DFT results

Nb₃B₄ in Immm, applied [010]–[100] shear of +4.5%; r2SCAN; average DOS within approximately ±0.2 eV of the Fermi level 0.278 states/eV per atom; strain energy per atom 16.68 meV per atom; shear component of the stress tensor 11.36 GPa
CdSnZn₂Te₄ in C2/m, (100) facet, film 6.8 angstroms in thickness; HSE06; calculated band gap 0.00 eV
MnHgTe₂ in R3̄m; PBEsol+DMFT; largest local d moment surviving at long times in the paramagnet 3.177 μB; largest instantaneous d-shell moment m_inst 3.399 μB
Li2TeCl6 in P-31m, sheet, 1 layer; r2SCAN+D3(BJ)-ATM; E_form -1.33 eV per atom